Simulation summary

- CaRh$_{2}$GaSi in I4mm: DFT-PBEsol lowest optical phonon at the zone centre (negative if imaginary) 152.7 cm⁻¹
- La$_{3}$Sn in I4/mmm: DFT-PBEsol lowest optical phonon at the zone centre (negative if imaginary) 64.25 cm⁻¹, resistivity from phonons at 300 K (in the basal plane) 70.49 μΩ cm, resistivity from phonons at 300 K (along c) 76.48 μΩ cm, electron-phonon coupling constant λ 1.235, electrons' mean free path at 300 K 1.725 nm
- PbSiC in P$\bar{3}$m1: PET-OMat-S (machine-learned potential) lowest optical phonon at the zone centre (negative if imaginary) -37.03 cm⁻¹
- NiCuTe in F$\bar{4}$3m, biaxially strained by -2% in the (001) plane: DFT (LDA) lowest optical phonon at the zone centre (negative if imaginary) 114.1 cm⁻¹
- Cd$_{2}$La$_{2}$CuAgP$_{4}$ in Cm: DFT-PBEsol lowest optical phonon at the zone centre (negative if imaginary) 64.88 cm⁻¹
- In2Al3As4Sb in R3m, on the lattice of In2Al3P4Sb: DFT-r2SCAN lowest optical phonon at the zone centre (negative if imaginary) 31.92 cm⁻¹
- Ag$_{2}$AsS$_{3}$ in Imm2: DFT-r2SCAN lowest optical phonon at the zone centre (negative if imaginary) 38.95 cm⁻¹
- Mn$_{3}$Ge in I4/mmm, biaxially strained by +1% in the (100) plane: DFT-r2SCAN (remark: not the ground state) lowest optical phonon at the zone centre (negative if imaginary) 183.4 cm⁻¹
- Y$_{3}$Rh$_{2}$Ag in P4/mmm, biaxially strained by -0.75% in the (001) plane: DFT-r2SCAN lowest optical phonon at the zone centre (negative if imaginary) 59.53 cm⁻¹
- BeCd$_{3}$S$_{2}$Se$_{2}$ in R3m: DFT-PBEsol lowest optical phonon at the zone centre (negative if imaginary) 28.27 cm⁻¹
- C3Ge2Si in Imm2: PET-MAD-S 1.6 (machine-learned potential) lowest optical phonon at the zone centre (negative if imaginary) 185.6 cm⁻¹, mean lattice thermal conductivity at 300 K 122.3 W/(m K), mean lattice thermal conductivity at 300 K with a single isotope of each element 156.3 W/(m K)
- K$_{2}$HgTiSe$_{4}$ in I$\bar{4}$2m: MACE-MPA-0+D3(BJ) (machine-learned potential) lowest optical phonon at the zone centre (negative if imaginary) 33.48 cm⁻¹
- ordered In$_{0.5}$Al$_{0.5}$N in R3m: DFT-r2SCAN lowest optical phonon at the zone centre (negative if imaginary) 144.5 cm⁻¹, mean lattice thermal conductivity at 300 K 82.71 W/(m K), lattice thermal conductivity across the c axis at 300 K 91.05 W/(m K), lattice thermal conductivity along the c axis at 300 K 66.04 W/(m K), mean lattice thermal conductivity at 300 K with a single isotope of each element 83.66 W/(m K)
- Au$_{2}$SnBr$_{6}$ in R$\bar{3}$, external pressure of 4 GPa: SevenNet-0+D3(BJ) (machine-learned potential) lowest optical phonon at the zone centre (negative if imaginary) 21.67 cm⁻¹
- ordered GaTe$_{0.75}$Se$_{0.25}$ in P3m1, external pressure of 6 GPa: r²SCAN+D3(BJ) lowest optical phonon at the zone centre (negative if imaginary) 32.45 cm⁻¹
- NaDyS$_{2}$ in R$\bar{3}$m, +2% equibiaxial strain in (11$\bar{2}$0), other strain components zero: DFT-PBEsol lowest optical phonon at the zone centre (negative if imaginary) 104.8 cm⁻¹
- lithium scandate (LiScO$_{2}$) in I$\bar{4}$2d: DFT-PBEsol lowest optical phonon at the zone centre (negative if imaginary) 206.1 cm⁻¹, mean electronic relative permittivity 3.600, long-wavelength refractive index (mean over directions) 1.897, birefringence (extraordinary less ordinary index) 0.091
- ordered Ge$_{0.7}$Si$_{0.3}$ in R3m: DFT-PBEsol lowest optical phonon at the zone centre (negative if imaginary) 50.29 cm⁻¹
- MoTaAlC in P6$_{3}$mc: PET-OMat-S (machine-learned potential) lowest optical phonon at the zone centre (negative if imaginary) 61.92 cm⁻¹
- Hf$_{2}$VN$_{3}$ in Immm: DFT-r2SCAN lowest optical phonon at the zone centre (negative if imaginary) 138.4 cm⁻¹
- Mg$_{2}$CuAlSe$_{4}$ in I$\bar{4}$2m, biaxially strained by -1.5% in the (100) plane: SOGGA lowest optical phonon at the zone centre (negative if imaginary) 53.97 cm⁻¹
- Cr2SiMoC4 in P3m1: PET-OMat-S (machine-learned potential) lowest optical phonon at the zone centre (negative if imaginary) 68.70 cm⁻¹
- NbMoPd in P4/nmm, +2% equibiaxial strain in (001), other strain components zero: DFT-r2SCAN lowest optical phonon at the zone centre (negative if imaginary) 95.63 cm⁻¹
- SrNiPtZn$_{2}$ in Cmcm: DFT-PBEsol lowest optical phonon at the zone centre (negative if imaginary) 48.90 cm⁻¹